{"compound": "ScZrNi2", "space_group": "Fm-3m", "method": "DFT (LDA)", "volume of the conventional unit cell (Z = 4) [Å³]": 240.8, "volume per atom [Å³]": 15.05}